Calculated properties

Within DFT (LDA), germane (C2/c) (remark: doubtful: it relaxed to a cell whose proportions differ from the given one's by over 8%) is found to have a unit cell volume of 195.0 Å³, a number of atoms in the cell of 20 and a volume per atom of 9.752 Å³.
Within hybrid DFT (HSE06), SrAg2GaGe (I4mm) is found to have a unit cell volume (10 atoms) of 219.8 Å³.